Computed values

Crystal	Symmetry	Case	Theory	Result
TiWSi	Pmmn, No. 59	-	PBEsol+DMFT	γel 4.170 mJ/(mol K²)
1T-titanium ditelluride (TiTe2)	-	-	PBEsol+DMFT	γel 3.783 mJ/(mol K²)
Ta4BAs	P4/mcc	-	r2SCAN	energy above the convex hull 105 meV atom⁻¹; cohesive energy per atom 7.31 eV atom⁻¹; N(EF) 0.34 per eV per atom; unrenormalised electronic heat capacity coefficient 4.86 mJ/(mol K²); crystal density 14.82 g/cm³; formation energy E_f calculated with spin–orbit coupling (SOC) -0.505 eV atom⁻¹
Heusler InPd2Sc	-	-	PBEsol+DMFT	γel 4.608 mJ/(mol K²)
Al3NiSc3Si2	P-62m, No. 189	-	PBEsol+DMFT	γel 8.721 mJ/(mol K²)
Al2Fe3Ge	P6_3/mmc, No. 194	-	r2SCAN	energy above the convex hull 52 meV atom⁻¹; cohesive energy per atom 4.32 eV atom⁻¹; N(EF) 0.33 per eV per atom; unrenormalised electronic heat capacity coefficient 4.68 mJ/(mol K²); crystal density 6.22 g/cm³
PdYSi	Imm2, No. 44	-	r2SCAN	energy above the convex hull 6 meV atom⁻¹; cohesive energy per atom 5.34 eV atom⁻¹; N(EF) 0.35 per eV per atom; unrenormalised electronic heat capacity coefficient 2.46 mJ/(mol K²); crystal density 6.59 g/cm³
PdTaNbTe6	Cm	-	PBEsol+DMFT	γel 6.507 mJ/(mol K²)
Sr2CaPd4As3	P-4m2	-	r2SCAN	energy above the convex hull 108 meV atom⁻¹; cohesive energy per atom 3.96 eV atom⁻¹; N(EF) 0.46 per eV per atom; unrenormalised electronic heat capacity coefficient 10.9 mJ/(mol K²); crystal density 6.82 g/cm³
ordered K0.75Na2.25Bi	Pm-3m, No. 221	-	a learned potential, quasi-harmonic to first order, at constant pressure, on a structure that the potential relaxed and DFT didn't	Cp at 300 K (MLIP) 104.4 J/(mol K)
InAgRhY	F-43m, No. 216	-	r2SCAN	energy above the convex hull 111 meV atom⁻¹; cohesive energy per atom 4.23 eV atom⁻¹; N(EF) 0.56 per eV per atom; unrenormalised electronic heat capacity coefficient 5.32 mJ/(mol K²); crystal density 8.81 g/cm³
PtCoLaSi2	P4/nmm, No. 129	at the lattice parameters of LaIrPtSi2	PBEsol+DMFT	γel 13.755 mJ/(mol K²)
Nb2NiCaN4	Cmcm, No. 63	-	r2SCAN	energy above the convex hull 53 meV atom⁻¹; cohesive energy per atom 5.88 eV atom⁻¹; N(EF) 0.31 per eV per atom; unrenormalised electronic heat capacity coefficient 5.84 mJ/(mol K²); crystal density 6.35 g/cm³
VGeSb	-	slab model of the (100) surface, around 7 Å in thickness, indices relative to the ordered structure's axes, outermost V exchanged for Ti	PBEsol+DMFT	γel 5.478 mJ/(mol K²)
Ir2Ni3Fe2	C2/m, No. 12	-	r2SCAN	energy above the convex hull 81 meV atom⁻¹; cohesive energy per atom 5.42 eV atom⁻¹; N(EF) 0.87 per eV per atom; unrenormalised electronic heat capacity coefficient 14.28 mJ/(mol K²); crystal density 13.09 g/cm³; formation energy E_f calculated with spin–orbit coupling (SOC) -0.059 eV atom⁻¹
AuTi5	Cmmm, No. 65	-	r2SCAN	energy above the convex hull 69 meV atom⁻¹; cohesive energy per atom 4.66 eV atom⁻¹; N(EF) 0.59 per eV per atom; unrenormalised electronic heat capacity coefficient 8.34 mJ/(mol K²); crystal density 7.06 g/cm³; formation energy E_f calculated with spin–orbit coupling (SOC) -0.209 eV atom⁻¹
YRhCoP2	I-4m2	on the lattice of CaRhCoP2	PBEsol+DMFT	γel 16.610 mJ/(mol K²)
ordered Hf0.75Ti0.25O2	P-1, No. 2	-	r²SCAN, harmonic	vibrational contribution to the entropy at 298 K using the r²SCAN functional 54.6 J/(mol K); frequency of the top phonon branch at Γ at the r2SCAN level, ignoring LO-TO splitting 784 1/cm; r²SCAN minimum phonon frequency (negative if imaginary, otherwise set to 0) 0 1/cm; r2SCAN wavenumber of the lowest Γ-point optical phonon (negative when imaginary) 76 1/cm; average phonon frequency ⟨ω⟩ calculated with r2SCAN 376 1/cm; r2SCAN zero-point vibrational energy 69.8 meV atom⁻¹
ZrZnMgO4	Imma, No. 74	-	r2SCAN	phonon contribution to the entropy (T = 50 K) 6.3 J/(mol K); phonon contribution to the entropy (T = 100 K) 27.3 J/(mol K); phonon contribution to the entropy (T = 200 K) 79.8 J/(mol K); phonon contribution to the entropy (T = 298 K) 128.1 J/(mol K); phonon contribution to the entropy (T = 600 K) 233.8 J/(mol K); phonon contribution to the entropy (T = 1000 K) 319.2 J/(mol K)
Pt2NiSe6	C2/m, No. 12	-	r²SCAN+rVV10	phonon contribution to the entropy (T = 50 K) 30.6 J/(mol K); phonon contribution to the entropy (T = 100 K) 98.1 J/(mol K); phonon contribution to the entropy (T = 200 K) 216.9 J/(mol K); phonon contribution to the entropy (T = 298 K) 297.9 J/(mol K); phonon contribution to the entropy (T = 600 K) 450.0 J/(mol K); phonon contribution to the entropy (T = 1000 K) 563.4 J/(mol K)
In3Li13	Fd-3m, No. 227	-	r2SCAN	energy above the convex hull 0.0 meV atom⁻¹; cohesive energy per atom 1.98 eV atom⁻¹; N(EF) 0.15 per eV per atom; unrenormalised electronic heat capacity coefficient 5.6 mJ/(mol K²); crystal density 2.46 g/cm³
Cu14ZnAs	Amm2	-	r2SCAN	energy above the convex hull 50 meV atom⁻¹; cohesive energy per atom 3.66 eV atom⁻¹; N(EF) 0.28 per eV per atom; unrenormalised electronic heat capacity coefficient 10.6 mJ/(mol K²); crystal density 8.98 g/cm³
Pr2Cr3Co14	R-3m	-	r2SCAN	energy above the convex hull 193 meV atom⁻¹; N(EF) 1.06 per eV per atom; unrenormalised electronic heat capacity coefficient 47.7 mJ/(mol K²); crystal density 8.18 g/cm³; net magnetic moment excluding 4f moments 23.41 μB per formula unit
VTi3La2O10	C222, No. 21	-	r²SCAN+U	energy above the convex hull 68 meV atom⁻¹; N(EF) 0.07 per eV per atom; unrenormalised electronic heat capacity coefficient 2.9 mJ/(mol K²); crystal density 5.53 g/cm³